Simulation summary

## KPuTe4 [P4/nbm, #125]
r2SCAN+rVV10 results
mean atoms-in-molecules (AIM) charge on K: 0.80 e
mean atoms-in-molecules (AIM) charge on Pu: 1.56 e
mean atoms-in-molecules (AIM) charge on Te: -0.59 e

## MgCu6Al8 [R-3, #148]
DFT-r2SCAN results
reflectance at a wavelength of 450 nm: 60 %
reflectance at a wavelength of 550 nm: 58 %
reflectance at a wavelength of 633 nm: 56 %
reflectance at a wavelength of 650 nm: 55 %

## Y8PdTe4Se3 [R-3m, #166]
r2SCAN+rVV10 results
electron occupation of the 5p subshell per tellurium atom: 4.6
normalized first moment of the occupied Te 5p projected density of states about EF: -4.24 eV
electron occupation of the 4p subshell per selenium atom: 4.6
normalized first moment of the occupied Se 4p projected density of states about EF: -5.11 eV

## Ag2ZnSnS4(110)/hexagonal ZnS(10-10) [4H polytype] heterostructure
r2SCAN+rVV10 with HSE06 band edges results
valence band offset of Ag2ZnSnS4 with respect to ZnS: 0.819 eV
conduction band offset of Ag2ZnSnS4 with respect to ZnS: -1.30 eV

## V3Si on GaP(001)
r2SCAN with HSE06 band edges results
remark: this method failed a lab check: a barrier's change between two contacts on one III–V crystal; this method failed a lab check: a barrier's change between two nitrides or other such compounds on Si or Ge
barrier height ΦBn: 1.22 eV
barrier height ΦBp: 1.02 eV

## ordered AuSe0.5S0.5 [Cm, #8]
r2SCAN+SOC results
remark: The undoped crystal's own electrons and holes change the coefficient by 10 μV/K or more up to 10¹⁸ per cm³ at 300 K, up to 10¹⁹ at 600 K and up to 10²⁰ at 900 K, and the second set's often at heavier doping and lower temperature too. Those values, of which some even have their sign reversed, hang on the gap, and on giving electrons and holes the same relaxation time. r2SCAN usually makes a gap too narrow. HSE06 gives these bands a gap of 0.55 eV
Seebeck coefficient S (undoped, DOS scattering, 300 K): -362 μV K⁻¹
Seebeck coefficient S (undoped, DOS scattering, 600 K): -215 μV K⁻¹
Seebeck coefficient S (undoped, DOS scattering, 900 K): -167 μV K⁻¹

## LiMgAlH6 [P321, #150]
DFT-r2SCAN results
K0: 48 GPa

## BaSr2Ti2O7 [I4/mmm, #139]
DFT-r2SCAN results
rate of change of the band gap with pressure: 14.7 meV/GPa
computed volume deformation potential of the band gap aV: -2.21 eV
computed volume deformation potential of the minimum direct band gap: -1.61 eV
bulk modulus: 150 GPa

## Ag2Te2O7 [Imma, #74]
HSE06+SOC results
mh* in the heaviest direction: 10 m₀
valence-band density-of-states effective mass: 8.7 m₀
hole effective density of states (Nv) at 300 K: 6.4e+20 cm^-3

## K2TlCeSe4 [P2/m, #10]
r2SCAN+rVV10 results
thallium electric field gradient (Vzz): 10.7 ×10²¹ V/m²
asymmetry parameter of the electric field gradient at Tl: 0.33

## Au5Sn7 [C2/m]
DFT-r2SCAN results
shortest Au–Sn bond length: 2.73 angstrom

## Na3Tl3VCl8 [R-3m, #166]
r2SCAN+U+rVV10 results
me* (DOS): 0.56 m₀
effective DOS Nc (T = 300 K): 1e+19 cm^-3
spacing of the two lowest conduction bands in the spin channel of the CBM: 0.53 eV
separation between Ec↑ and Ec↓: 0.01 eV
effective mass (holes): 6.8 m₀
valence-band density-of-states effective mass: 11 m₀

## CuHg2TlTe4 [Cm, #8]
MACE-MPA-0 (machine-learned potential) results
formation energy from the elements: -0.16 eV atom⁻¹

## Bi3Ga5O12 [Ia-3d, #230], lead dopant on a bismuth site
r2SCAN with HSE06 band edges results
unpaired electron number in the q = +1 state: 0.00
unpaired electron number in the q = 0 state: 1
unpaired electron number in the q = -1 state: 0.00

## SrY4Se5 [R-3m, #166]
DFT-r2SCAN results
cell volume per atom: 25.0 Å³ per atom

## ordered Ba1.5Sr1.5Ag2 [Amm2, #38]
DFT-r2SCAN results
DOS(EF): 0.69 per eV per atom

## Cu5Cr2O10 [P-1]
r2SCAN+U results
elastic stiffness C45: 2.5 GPa
elastic stiffness C46: 4.4 GPa
elastic stiffness C56: 9.3 GPa

## AgAsS2 [R-3]
r2SCAN+rVV10 results
D_calc: 4.83 g/cm3
E_compound − E_competing phases: -15 meV/atom
expt.: density 4.7 g/cm³ (trechmannite)

## AgAuSe4 [P2/c, #13]
DFT-r2SCAN results
electron occupation of the 4d subshell per silver atom: 9.8
silver 4d band centre (filled states only, valence band top at zero): -3.85 eV
electron occupation of the 5d subshell per gold atom: 9.3
gold 5d band centre (filled states only, valence band top at zero): -4.93 eV
electron occupation of the 4p subshell per selenium atom: 4.3
selenium 4p band centre (filled states only, valence band top at zero): -3.52 eV

## In2S3(001) deposited on hexagonal GaN(11-20)
r2SCAN+rVV10 results
ideal work of separation: 1.45 J m-2
closest atomic contact across the interface: 2.18 angstrom
interface dipole potential step ΔV: -0.56 eV

## HfMnPt2 [P4/mmm, #123]
DFT-r2SCAN results
mean Bader atomic volume of hafnium: 12.1 Å³
mean Bader atomic volume of manganese: 11.3 Å³
mean Bader atomic volume of platinum: 20.5 Å³

## FrAuSe [Cmcm, #63], constrained to the FrAuS lattice
DFT-PBEsol results
remark: without LO-TO splitting
highest phonon wavenumber at q = 0 (without LO–TO splitting): 253 cm^-1

## FeSeS [P213, #198]
DFT-HSE06 results
computed minimum direct band gap: 1.84 eV
computed band gap in the presence of spin-orbit coupling: 1.83 eV

## InF3 [R-3c], interstitial F
r2SCAN with HSE06 band edges results
luminescence band width at 300 K for capture of an electron by the defect with charge 0: 0.97 eV